Calculated properties

With r²SCAN+rVV10, we obtain for cubic arsenic nitride in No. 198 a unit cell volume of 109.0 Å³, a number of formula units Z of 4 and a volume per atom of 13.63 Å³.
With DFT (PBE), we obtain for ilmenite-type manganese metastannate in No. 148 a unit cell volume (hexagonal axes, 30 atoms) of 372.0 Å³ and a volume per atom of 12.40 Å³.
Calculations on orthorhombic BaGeNi2 in No. 59 with DFT (r2SCAN) yield a unit cell volume (8 atoms) of 213.3 Å³ and a volume per atom of 26.66 Å³.
With r²SCAN+SOC, we obtain for YHfIn2 in P4/mmm a unit cell volume (4 atoms) of 95.52 Å³ and a volume per atom of 23.88 Å³.
Calculations on trigonal Ag2BaCaP2 in No. 164 with DFT (r2SCAN) yield a unit cell volume of 139.9 Å³ and a number of formula units Z of 1.
Calculations on orthorhombic FeNiO5P in No. 62 with r²SCAN+U yield a unit cell volume of 346.2 Å³ and a number of atoms in the cell of 32.
Calculations on orthorhombic Co2F5 in No. 71 with r²SCAN+U yield a unit cell volume of 177.5 Å³ and a number of atoms in the cell of 14.
With rev-vdW-DF2, we obtain for monoclinic S2Se2SnTi in No. 8 a unit cell volume (12 atoms) of 281.3 Å³ and a volume per atom of 23.44 Å³.